Formula; Space group; Functional; Result
Cr3Rh; Pm-3n, #223; r²SCAN; "nearest neighbours (Cr–Cr) 2.37 Å; nearest neighbours (Cr–Rh) 2.65 Å"
Ag2HgSiSe2S2; Fmm2, #42; r²SCAN; "nearest neighbours (Si–S) 2.13 Å; nearest neighbours (Si–Se) 2.30 Å; nearest neighbours (Ag–S) 2.52 Å; nearest neighbours (Hg–Se) 2.64 Å"